Simulation summary

## FeCrO(PO<sub>4</sub>) in Pnnm, No. 58
r2SCAN+U results
magnetic moment: 0.00 μB/formula unit

## LiTi8C7O2 in P-3m1
r2SCAN results
magnetic moment: 0.00 μB/formula unit

## AgGaCl<sub>4</sub> in P2<sub>1</sub>/c, No. 14
r2SCAN+rVV10 results
magnetic moment: 0.00 μB/formula unit

## K<sub>2</sub>Ag<sub>2</sub>Cd in R-3m, No. 166
r2SCAN results
magnetic moment: 0.00 μB/formula unit

## LaTiN<sub>2</sub> in Pmmn, No. 59
r2SCAN results
magnetic moment: 0.00 μB/formula unit

## CdInGeAsSeCl<sub>2</sub> in P3m1, No. 156
r2SCAN results
magnetic moment: 0.00 μB/formula unit

## V2MoAu in P4/mmm
r2SCAN results
magnetic moment: 0.00 μB/formula unit

## BaTi<sub>2</sub>GaO<sub>6</sub> in Cm, No. 8
r2SCAN results
remark: another spin order may be lower
magnetic moment: 1.00 μB/formula unit